Calculated properties

formula; symmetry; system; functional; remark; result
LaSnSb2; No. 20; -; r²SCAN+rVV10; -; states at the Fermi level 0.53 per eV per atom
NaGdCl4; No. 2; -; r²SCAN+U ΔSCF, scaled to measurement; -; estimated energy of Ce³⁺'s lowest 4f-5d absorption 3.70 eV
ScZr2NbO; No. 123; -; r2SCAN; -; "plasma frequency 4.46 eV; rms Fermi velocity 4.63 ×10⁵ m/s; resistivity times mean free path 12.0 ×10⁻¹⁶ Ω m²; lowest plasma frequency 4.39 eV; highest plasma frequency 4.59 eV; resistivity times mean free path along best axis 12.0 ×10⁻¹⁶ Ω m²"
YScO2Se; P21/m; interstitial H, in the growth that favours it most; r²SCAN with HSE06 band edges; -; formation energy with Fermi level in mid gap 1.82 eV
Tl2B2Se7; No. 15; -; r²SCAN+rVV10; -; "rms displacement along one axis at 0 K (Tl) 0.049 Å; rms displacement along one axis at 0 K (B) 0.061 Å; rms displacement along one axis at 0 K (Se) 0.048 Å"
LaC2/GaN (0001) Schottky contact; -; -; r2SCAN; -; interface energy 1.02 J/m²
CsGdMgS3; No. 63; -; r²SCAN+rVV10 shifted to the HSE06 gap; -; "refractive index at 589 nm (along a) 2.21; refractive index at 589 nm (along b) 2.10; refractive index at 589 nm (along c) 2.17"
orthorhombic La-123; -; -; r2SCAN; -; net magnetic moment 0.00 μB/atom
ZrNiIn; No. 189; -; r2SCAN; -; resistivity times mean free path along worst axis 365 ×10⁻¹⁶ Ω m²
Ga2MoO6; No. 136; Ni at an interstitial site; the study of a defect in HSE06 (with r²SCAN's lattice and size correction); -; defect's deepest level by HSE06, from the nearer band edge 0.86 eV
terbium chromate(V); No. 98; -; r²SCAN+U; -; "other spins edge below the valence band top 2.11 eV; other spins edge above the conduction band bottom 0.65 eV"
Sc2MgMo; No. 47; -; r2SCAN; -; "reflectance (450 nm) 51 %; reflectance (550 nm) 52 %; reflectance (633 nm) 48 %; reflectance (650 nm) 48 %"
Ca5Zn2Sb; No. 140; -; r2SCAN; -; states at Fermi level with spin-orbit coupling 0.65 per eV per atom
InAlSe3; No. 36; -; rev-vdW-DF2; -; mean electron effective mass 0.14 m_e
Ag2HgSiS4; No. 31; -; r2SCAN; -; static dielectric constant 13.1
leiteite (zinc metaarsenite); -; As-on-Zn antisite, in the growth regime where the defect forms most readily; r²SCAN+rVV10 with HSE06 band edges; further charges may be stable; "formation energy with Fermi level at valence band top (charge +1) -0.63 eV; formation energy with Fermi level at valence band top (charge 0) 2.38 eV; formation energy with Fermi level at valence band top (charge -1) 5.71 eV"
(100) TiV5 surface; No. 65; 4.3 Å thick film; HSE06; doubtful: it includes the strain energy of another functional's geometry; surface energy 2.28 J/m2
fluorite-type calcium fluoride; -; Li_i diffusion, +1 charge state; r2SCAN; -; migration barrier (in all three dimensions) 1.20 eV
HgGeS; No. 59; -; r²SCAN+rVV10; -; "bulk over shear modulus 2.74; longitudinal sound speed 2.31 km/s; transverse sound speed 1.15 km/s; mean sound speed 1.29 km/s; Debye temperature 133 K; minimum lattice thermal conductivity 0.31 W/(m K)"
Sr5W3O14; No. 14; -; r²SCAN+U; -; volume 14.0 Å³/atom
Co3Zn5; No. 65; -; r²SCAN+DMFT at 600 K with a fixed double counting, paramagnetic, with an assumed rate for phonons; with mostly assumed scattering; resistivity at 600 K by DMFT 48 μΩ cm
PtCOCl2; P42/m; -; r²SCAN+rVV10; -; "electrons per atom (filled shells, Pt 5d) 8.4; band centre from the valence band top (filled shells, Pt 5d) -3.47 eV; electrons per atom (filled shells, C 2p) 2.1; band centre from the valence band top (filled shells, C 2p) -7.57 eV; electrons per atom (filled shells, O 2p) 4.4; band centre from the valence band top (filled shells, O 2p) -7.36 eV"
ordered MgSe0.75S0.25; No. 31; temp. 300 K; r²SCAN+rVV10; -; "frequency below which heat is carried (50%) 46 cm-1; frequency below which heat is carried (90%) 102 cm-1"
HfV2Fe9; R-3m; -; r²SCAN+SOC; -; "orbital moments (spins along c, Hf) -0.024 μB; orbital moments (spins along c, V) -0.049 μB; orbital moments (spins along a, V) -0.052 μB"
amorphous Y2Hf2O7; -; -; r²SCAN+rVV10; a learned potential made the glass; "electronic dielectric constant 4.10; static dielectric constant 20.0"
Pb3Ge5Se2Te6; Cm; -0.5% uniaxial strain along [100]; HSE06; -; calculated band gap 0.78 eV
Pd4CuInP; No. 123; -; r2SCAN; -; formation energy -0.47 eV/atom
cubic Rb2TeCl6 (100)/4H SiC (11-20) interface; -; -; r²SCAN+rVV10; -; "work of separation 0.412 J/m²; shortest distance across 2.22 Å; interface dipole -2.39 eV"
ordered Rb0.5Na0.5AgTe; No. 164; -; PET-MAD-S 1.6 (machine-learned potential); -; lowest optical phonon at the zone centre (negative if imaginary) 34.97 cm⁻¹
YNiGa3; No. 62; -; r2SCAN; -; "electrons per atom (filled shells, Ga 4p) 2.2; band centre from the Fermi level (filled shells, Ga 4p) -3.39 eV"
La3FeO6; No. 36; -; r2SCAN; -; "shear modulus 46 GPa; Young's modulus 124 GPa"
amorphous silicon aluminum calcium oxynitride (Si0.65Al0.23Ca0.12O0.957N0.538); -; -; r2SCAN; a learned potential made the glass; static dielectric constant 7.458